1. pyrite-type PtSb2 (Pa-3): r2SCAN+rVV10 total magnetic moment 0.00 μB/formula unit
2. Ba4MnCu4Al (P2/m): r2SCAN+rVV10 total magnetic moment 0.00 μB per formula unit
3. Na2HfCl6 (C2/m): r2SCAN+rVV10 magnetic moment 0.00 μB per formula unit
4. Li2FeCoO4 (R-3m): HSE06 (remark: doubtful: the cells may be in different spin or electronic states, so their differences needn't come from the stated change) net moment per formula unit 1.00 μB
5. Ca2Cu3Ga6 (P-62m): r²SCAN net moment 0.00 μB/formula unit
6. TlAlO2 (Pna2_1): r²SCAN total magnetic moment 0.00 μB per formula unit
7. V19Te16 (Pm): r2SCAN+rVV10 magnetic moment 2.68 μB per formula unit
8. Fe2Al (P-3m1): v2-sregTM magnetic moment 4.33 μB/formula unit
9. Ba8Au2Zn (P1): r²SCAN total magnetic moment 0.34 μB/formula unit
10. YIrB2 (Amm2): r²SCAN magnetic moment 0.00 μB/formula unit
11. La3AgSnS7 (P6_3): r2SCAN+rVV10 total magnetic moment 0.00 μB per formula unit
12. BaSr2Fe2Si4O14 (C2): GGA-PBEsol (remark: another spin order may be lower) total magnetic moment per formula unit 8.00 μB
13. VSnPtSe6 (P3m1): r²SCAN (remark: another spin order may be lower) net moment 1.25 μB/formula unit
14. Ba2BiHgO6 (R-3): r²SCAN magnetic moment 0.00 μB/formula unit
15. Fe2PtAl3 (P4/mmm): GGA-PBEsol (remark: other calculations of this phase find no net moment) net moment per formula unit 0.52 μB
16. RbZn2GaS4 (C2/c): r²SCAN magnetic moment 0.00 μB/formula unit
17. NaY(CO3)2 (P-4m2): r²SCAN net moment 0.00 μB/formula unit
18. MgCuO2 (P3m1): LDA total magnetic moment 0.00 μB per formula unit
19. RhAg24Sn7 (Imm2): r²SCAN net magnetic moment 0.00 μB/formula unit
20. spinel CuRh2S4: GGA-PBEsol total spin moment 0.00 μB per formula unit
21. Mn4Fe4N (I4/mmm): r²SCAN magnetic moment 0.00 μB per formula unit
22. RbAcTe2 (R-3m): r2SCAN+rVV10 total magnetic moment 0.00 μB per formula unit
23. CsCl-type TiTc: r²SCAN total magnetic moment per formula unit 0.00 μB
24. FeSCl7 (P1): r2SCAN+D3(BJ) (remark: another spin order may be lower) total spin moment 5.00 μB per formula unit